- YPu2F8 in C2/m: r2SCAN energy above the hull (EAH) 105 meV/atom, cohesion energy 5.67 eV atom⁻¹, D(EF) 0.64 per eV per atom, bare linear specific-heat coefficient γb 16.7 mJ/(mol K²), density 6.52 g/cc, energy of formation including the spin-orbit interaction -4.021 eV atom⁻¹
- Pa2BeB10 in Pbam: r2SCAN energy above the hull (EAH) 0.0 meV/atom, cohesion energy 6.56 eV atom⁻¹, D(EF) 0.47 per eV per atom, bare linear specific-heat coefficient γb 14.6 mJ/(mol K²), density 7.88 g/cc, energy of formation including the spin-orbit interaction -0.523 eV atom⁻¹
- Mg2CuGa in Cmcm: r2SCAN energy above the hull (EAH) 54 meV/atom, cohesion energy 2.68 eV atom⁻¹, D(EF) 0.31 per eV per atom, bare linear specific-heat coefficient γb 2.88 mJ/(mol K²), density 4.39 g/cc
- NdPt2In7 in I4/mmm: ab initio molecular dynamics (r²SCAN+rVV10, at a learned potential's melting point) latent heat of fusion (AIMD) 205 kJ/mol, volume change on melting 5.9 %, volume per atom of the crystalline phase at the predicted melting temperature (DFT-MD) 23.96 Å³ per atom, mass density of the liquid phase from first-principles molecular dynamics at the computed melting point 8.76 g/cc, atom-averaged self-diffusivity of the melt at the predicted melting point from first-principles molecular dynamics 1.0 10⁻⁵ cm²/s, DFT-MD melt DOS(EF) at the computed melting point 0.46 per eV and atom
- Ir3Co4Pt in P4mm: PBEsol+DMFT electronic specific heat coefficient 100.56 mJ/(mol K²)
- MgCuNi2C in P4/mmm: PBEsol+DMFT electronic specific heat coefficient 6.230 mJ/(mol K²)
- chromium germanium carbide MAX phase (Cr2GeC) in P63/mmc, double counting: fixed, bands: r2scan, kelvin: 600: r²SCAN+DMFT at 600 K with a fixed double counting share of the density of states projected onto magnetic ions at the poorer gap edge in dynamical mean-field theory (0 if there is no gap or a wide band sets it) 0.00 %, electronic heat capacity coefficient by DMFT 14.0 mJ/(mol K²); vs measured: Cr2GeC (Cr2AlC type, P63/mmc): Sommerfeld coefficient = 26.12 mJ/(mol K²) (specific heat)
- Al2CrO5 in C2/c: r²SCAN+U phonon contribution to the entropy (T = 50 K) 1.6 J/(mol K), phonon contribution to the entropy (T = 100 K) 11.2 J/(mol K), phonon contribution to the entropy (T = 200 K) 50.4 J/(mol K), phonon contribution to the entropy (T = 298 K) 94.4 J/(mol K), phonon contribution to the entropy (T = 600 K) 204.8 J/(mol K), phonon contribution to the entropy (T = 1000 K) 300.0 J/(mol K)